Calculated properties

* amorphous Ge16Ag13Te42Se29: r²SCAN+rVV10 (remark: a learned potential made the glass; this method failed its lab check; its conductivities tend to be low) Allen-Feldman thermal conductivity (100 K) 0.136 W/(m K), Allen-Feldman thermal conductivity (150 K) 0.142 W/(m K), Allen-Feldman thermal conductivity (200 K) 0.144 W/(m K), Allen-Feldman thermal conductivity (250 K) 0.145 W/(m K), Allen-Feldman thermal conductivity (400 K) 0.146 W/(m K), Allen-Feldman thermal conductivity (500 K) 0.146 W/(m K)
* amorphous Si22Ge20Te58: r²SCAN+rVV10 (remark: a learned potential made the glass; this method failed its lab check; its conductivities tend to be low) Allen-Feldman thermal conductivity (100 K) 0.120 W/(m K), Allen-Feldman thermal conductivity (150 K) 0.125 W/(m K), Allen-Feldman thermal conductivity (200 K) 0.128 W/(m K), Allen-Feldman thermal conductivity (250 K) 0.129 W/(m K), Allen-Feldman thermal conductivity (400 K) 0.130 W/(m K), Allen-Feldman thermal conductivity (500 K) 0.131 W/(m K)